Calculated properties

Mg3Hf3Cu3ZnIn2 in Imm2, No. 44; BEEF-vdW; electronic DOS in a window of about ±0.4 eV centered on the Fermi energy 0.360 states/eV per atom; energy of mixing ΔE_mix (reference states: MgHfCuZn and MgHfCuIn, both in space group F-43m) -6.564 meV per atom